Computed values

At the GGA-PBEsol level, BeZnS2 [P-4m2] (+1.5% biaxial strain in the (001) plane) shows a lowest optical phonon frequency at Γ (imaginary shown as negative) of 146.1 cm-1. According to GGA-PBEsol, ordered In0.5Al0.5As0.25P0.75 [P3m1, no. 156] has a lowest optical phonon frequency at Γ (imaginary shown as negative) of 39.21 cm-1. According to rVV10, GeF2 [P212121] has a lowest optical phonon frequency at Γ (imaginary shown as negative) of 53.29 cm-1. According to HSE, Sc2SiTe [R3m, no. 160] has a lowest optical phonon frequency at Γ (imaginary shown as negative) of 126.3 cm-1. At the PET-MAD-S 1.6 (machine-learned potential) level, AlNb2TiC2 [P6_3/mmc, no. 194] shows a lowest optical phonon frequency at Γ (imaginary shown as negative) of 76.75 cm-1. According to SevenNet-0 (machine-learned potential), SnCsO6I [P312, no. 149] has a lowest optical phonon frequency at Γ (imaginary shown as negative) of 45.63 cm-1. According to MACE-MPA-0 (machine-learned potential), In2Sb [P6_3/mmc, no. 194] has a lowest optical phonon frequency at Γ (imaginary shown as negative) of -27.08 cm-1. At the HSE level, cobalt distannide [Fm-3m, no. 225] (+1% (001) biaxial strain) shows a lowest optical phonon frequency at Γ (imaginary shown as negative) of 141.5 cm-1. According to GGA-PBEsol, NbZrHfN2 [R3m, no. 160] has a lowest optical phonon frequency at Γ (imaginary shown as negative) of 103.6 cm-1, a ρ_ph(300 K) in the ab plane of 35.63 μΩ·cm, a c-axis ρ_e-ph at 300 K of 13.71 μΩ·cm, an electron-phonon interaction constant lambda of 0.494 and an electronic MFP λ_e (T = 300 K) of 5.800 nm. At the PET-OMat-S (machine-learned potential) level, Cd2Be2S3Se [Pmm2] shows a lowest optical phonon frequency at Γ (imaginary shown as negative) of 49.31 cm-1. According to PET-OMat-S (machine-learned potential), InNi2Mg [P4/mmm, no. 123] has a lowest optical phonon frequency at Γ (imaginary shown as negative) of 94.51 cm-1. At the r²SCAN level, zinc-blende BeS [F-43m] (+1% uniaxial strain along [110]) shows a lowest optical phonon frequency at Γ (imaginary shown as negative) of 545.9 cm-1, an average lattice thermal conductivity at 300 K of 142.7 W/mK and an average lattice thermal conductivity of the isotopically pure crystal at 300 K of 154.4 W/mK. According to r²SCAN, SnGeSi [P3m1, no. 156] (-1% (0001) biaxial strain) has a lowest optical phonon frequency at Γ (imaginary shown as negative) of 47.68 cm-1. According to HISS, titanium diselenide [P4_2/mnm, no. 136] has a lowest optical phonon frequency at Γ (imaginary shown as negative) of 22.40 cm-1. According to r²SCAN, wurtzite-derived Mg2PN3 (-1% [001] uniaxial strain) has a lowest optical phonon frequency at Γ (imaginary shown as negative) of 245.1 cm-1, an ε_∞ (isotropic average) of 3.967 and a long-wavelength index of refraction (isotropic average) of 1.992. At the GGA-PBEsol level, Bi2Zr3 [R-3m, no. 166] (constrained to the Ti3Bi2 lattice) shows a lowest optical phonon frequency at Γ (imaginary shown as negative) of 64.76 cm-1. At the GGA-PBEsol level, Sr4SbTe2Cl [I4/mmm, no. 139] (-1.2% (100) biaxial strain) shows a lowest optical phonon frequency at Γ (imaginary shown as negative) of 35.64 cm-1. According to PET-MAD-S 1.6 (machine-learned potential), ZnFr2F5 [P4/mmm, no. 123] (-1% [110] uniaxial strain) has a lowest optical phonon frequency at Γ (imaginary shown as negative) of 39.11 cm-1. At the r²SCAN level, cesium lead iodide [Cmcm, no. 63] shows a lowest optical phonon frequency at Γ (imaginary shown as negative) of 22.68 cm-1, an ε_∞ (isotropic average) of 4.520 and a long-wavelength index of refraction (isotropic average) of 2.126. When CsPbI3 (phase not stated) is measured, the refractive index is 2.46 (at 435 nm). According to r²SCAN, BaAu2Ga2 [I4/mmm] (+2.25% uniaxial strain along [001], other dimensions held) has a lowest optical phonon frequency at Γ (imaginary shown as negative) of 54.85 cm-1. At the r²SCAN level, Sn3CuBa [I4mm, no. 107] (-1% (100) biaxial strain) shows a lowest optical phonon frequency at Γ (imaginary shown as negative) of 67.10 cm-1. According to GGA-PBEsol, Pd5Mo [P-62m, no. 189] has a lowest optical phonon frequency at Γ (imaginary shown as negative) of 111.5 cm-1. According to DFT-LDA, AuCa2P [Fm-3m, no. 225] has a lowest optical phonon frequency at Γ (imaginary shown as negative) of 85.40 cm-1. According to rev-vdW-DF2, ordered AgIn0.5Ga0.5Te2 [I-4, no. 82] (external pressure of 8 GPa) (remark: doubtful: the pseudopotential, basis or grid may have caused an error) has a lowest optical phonon frequency at Γ (imaginary shown as negative) of -50.79 cm-1.